{"formula": "sinoite (Si2N2O)", "case": "V(N)–H(i) complex", "xc": "HSE06", "remark": "v_N–H_i can rearrange into a lower defect; shallow levels aren't counted", "highest stable charge [e]": 2, "lowest stable charge [e]": -2}
{"formula": "monoclinic La2CoHfO6", "sg": "#14", "xc": "r²SCAN+U", "mean electron effective mass [m_e]": 34.00}
{"formula": "tetragonal ScHfZr4Si4", "sg": "#83", "xc": "r2SCAN", "mean Bader charge (Sc) [e]": 1.34, "mean Bader charge (Hf) [e]": 0.89, "mean Bader charge (Zr) [e]": 1.17, "mean Bader charge (Si) [e]": -1.72}
{"formula": "glassy La0.4O0.6", "case": "point defect N(i), site average", "xc": "HSE06", "remark": "this method missed its lab check; a learned potential made the glass", "vertical level above valence band (charge 0 to +1) [eV]": 0.60, "vertical level below conduction band (charge 0 to +1) [eV]": 4.19, "vertical level above valence band (charge 0 to -1) [eV]": 3.78, "vertical level below conduction band (charge 0 to -1) [eV]": 1.00, "vertical level above valence band (charge -1 to 0) [eV]": 0.92, "vertical level below conduction band (charge -1 to 0) [eV]": 3.86}
{"formula": "rhombohedral Li2MgCoF6", "sg": "#146", "case": "point defect V(F)⁰ (site 1 of 2), 40-atom simulation cell, with respect to the elemental phases", "xc": "HSE06", "remark": "doubtful: it includes the strain energy of another functional's geometry", "formation energy [eV]": 6.55}
{"formula": "ZnAlON", "sg": "Pmc21", "xc": "HSE06+D3", "net magnetic moment [μB/atom]": 0.00}
{"formula": "NiPtCuAl3", "sg": "Pmm2", "case": "at 5 GPa", "xc": "LAK", "density of states within about 0.2 eV of the Fermi level [states/eV per atom]": 0.400}
{"formula": "Sr3Au3Si", "sg": "C2/m", "xc": "r2SCAN", "states at Fermi level with spin-orbit coupling [per eV per atom]": 0.45}
{"formula": "rhombohedral AgBi(SO4)2", "sg": "#148", "xc": "r2SCAN", "field gradient Vzz (Ag) [×10²¹ V/m²]": -1.35, "field gradient's asymmetry (Ag)": 0.00, "field gradient Vzz (Bi) [×10²¹ V/m²]": -2.42, "field gradient's asymmetry (Bi)": 0.00, "quadrupole coupling size (Bi) [MHz]": 24.7, "highest NQR line (Bi) [MHz]": 4.11}
{"formula": "Pd2GaAs", "sg": "Pmn21", "case": "(001) surface", "xc": "r2SCAN", "surface energy [J/m2]": 1.05}
{"formula": "tetragonal FeSbO4", "sg": "#109", "xc": "MACE-MPA-0 (machine-learned potential)", "lowest optical phonon at the zone centre (negative if imaginary) [cm⁻¹]": 116.6}
{"formula": "chalcopyrite BeSiN2", "case": "point defect H(i)", "xc": "DD-RSH-CAM", "transition level above valence band (+1/-1) [eV]": 4.37, "transition level below conduction band (+1/-1) [eV]": 1.44}